Computed values

YCo<sub>2</sub>Ge<sub>2</sub> (I4/mmm), biaxially strained by +1.5% in the (001) plane by BEEF-vdW -> lowest zone-center optical phonon frequency (negative if imaginary) 132.2 cm-1
ceria (CeO2) (Fm-3m), -1.5% biaxial strain in the (110) plane by r2SCAN meta-GGA -> lowest zone-center optical phonon frequency (negative if imaginary) 271.6 cm-1, average ε<sub>∞</sub> 6.873, orientationally averaged refractive index in the long-wavelength limit 2.622 [measured: unstrained CeO2 (fluorite, Fm-3m): electronic permittivity 5.31, refractive index 2.2 (infrared)]
PtN<sub>2</sub>O<sub>2</sub> (R-3m), P = 1 GPa by DFT-LDA -> lowest zone-center optical phonon frequency (negative if imaginary) 77.19 cm-1
Be<sub>2</sub>Cd<sub>3</sub>STe<sub>4</sub> (Imm2), P = 2 GPa by r2SCAN meta-GGA -> lowest zone-center optical phonon frequency (negative if imaginary) 27.53 cm-1, average ε<sub>∞</sub> 7.237, orientationally averaged refractive index in the long-wavelength limit 2.690
K3ScCl6 (R-3) by r2SCAN meta-GGA -> lowest zone-center optical phonon frequency (negative if imaginary) 55.81 cm-1
Al<sub>2</sub>Ti<sub>4</sub>O<sub>11</sub> (P-1) by r²SCAN+D3(BJ) -> lowest zone-center optical phonon frequency (negative if imaginary) 79.20 cm-1, average ε<sub>∞</sub> 3.770, orientationally averaged refractive index in the long-wavelength limit 1.942
AuAlS<sub>2</sub> (P2/c), uniaxially strained by +1.5% along [001] by DFT (PBEsol) -> lowest zone-center optical phonon frequency (negative if imaginary) 46.99 cm-1
Ba2Ca3Ge (R-3m) by PET-MAD-S 1.6 (machine-learned potential) -> lowest zone-center optical phonon frequency (negative if imaginary) 12.31 cm-1
Bi<sub>4</sub>Se<sub>4</sub>I<sub>3</sub>Cl (Cm) by r²SCAN+D3(BJ) -> lowest zone-center optical phonon frequency (negative if imaginary) 15.94 cm-1
CdIr<sub>2</sub>Ge<sub>2</sub> (I4/mmm) by DFT (PBEsol) -> lowest zone-center optical phonon frequency (negative if imaginary) 45.54 cm-1
Pb<sub>3</sub>CdSnS<sub>5</sub> (R3m), uniaxially strained by +1% along [0001] by DFT (PBEsol) -> lowest zone-center optical phonon frequency (negative if imaginary) 35.41 cm-1
ScMnPd<sub>6</sub> (P4/mmm) by DFT-LDA -> lowest zone-center optical phonon frequency (negative if imaginary) 104.9 cm-1